Computed values

Ru₂FeSc in Fm3̄m was studied in r2SCAN, where its unit-cell volume equals 232.8 Å³ and its number of formula units Z equals 4.
Within PET-OMAD-S (machine-learned potential), TiTaMo4 in Cmmm is found to have a unit-cell volume of 188.0 Å³ and a number of atoms in the cell of 12.
Within PBE, Pb₃CdRh₂ in Fmm2 is found to have a unit-cell volume of 527.9 Å³ and a number of formula units Z of 4.
Within r2SCAN, Be₂MgP₂ in P3̄m1 is found to have a unit-cell volume (5 atoms) of 71.35 Å³.
Al₆IrY in P4/mmm was studied in PBEsol, where its unit-cell volume (8 atoms) equals 148.5 Å³ and its volume per atom equals 18.56 Å³.
Within revPBE+D3(BJ), In₂GaSb₂Bi in Cm is found to have a unit-cell volume of 402.3 Å³ and a number of formula units Z of 2.
zinc-blende boron monophosphide was studied in HSE06, where its unit-cell volume equals 92.64 Å³ and its number of atoms in the cell equals 8.
Within LDA, Ca₂K₂AsP in P4mm is found to have a unit-cell volume of 182.5 Å³ and a number of formula units Z of 1.